We ran r²SCAN+rVV10 on Bi2CaSr2 [P-3m1, No. 164] and found that its vibrational entropy at 50 K is 49.0 J/(mol K), its vibrational entropy at 100 K is 112.0 J/(mol K), its vibrational entropy at 200 K is 191.0 J/(mol K), its vibrational entropy at 298 K is 239.5 J/(mol K), its vibrational entropy at 600 K is 325.5 J/(mol K) and its vibrational entropy at 1000 K is 389.0 J/(mol K). When BaC4O4 [I4/mcm, No. 140] is calculated with DFT (r2SCAN), the vibrational entropy at 50 K is 16.2 J/(mol K), the vibrational entropy at 100 K is 51.3 J/(mol K), the vibrational entropy at 200 K is 111.6 J/(mol K), the vibrational entropy at 298 K is 158.4 J/(mol K), the vibrational entropy at 600 K is 267.3 J/(mol K) and the vibrational entropy at 1000 K is 365.4 J/(mol K).